Calculated properties

[r2SCAN+D3(BJ)] Zr6AlO [R-3, no. 148]: cell volume (hexagonal axes, 24 atoms) = 468.3 Å³
[AM05] VTe (vanadium monotelluride) [Cmcm, no. 63]: unit cell volume = 169.5 Å³, number of formula units Z = 4, volume per atom = 21.19 Å³
[SevenNet-0 (machine-learned potential)] Ba2RuSnO6 [P4/mmm, no. 123] (remark: not the ground state): unit cell volume (Z = 1) = 141.5 Å³
[MACE-MPA-0 (machine-learned potential)] RhNi2Al3 [C2/m, no. 12]: unit-cell volume = 303.7 Å³, number of atoms in the cell = 24
[PET-OMat-S (machine-learned potential)] Mo4CrW5Co2 [C2/m, no. 12]: unit-cell volume = 365.5 Å³, number of formula units Z = 2
[r²SCAN] Be2GeSiP4 [I-4, no. 82]: volume of the conventional unit cell (16 atoms) = 273.6 Å³
[r2SCAN+rVV10] BaP2 [Pc, no. 7]: cell volume V (Z = 6) = 479.2 Å³
[r2SCAN+D4] Te4O9 [R-3]: volume of the conventional unit cell (hexagonal axes) = 1101 Å³, number of atoms in the cell = 78